{"formula": "RbO3", "sg": "P21", "xc": "HSE12", "remark": "doubtful: it relaxed to a cell whose proportions differ from the given one's by over 8%", "cell volume [Å³]": 142.7, "number of atoms in the cell": 8}
{"formula": "SrIr2In2", "sg": "I4/mmm", "xc": "MS-B86bl", "unit cell volume (10 atoms) [Å³]": 225.5}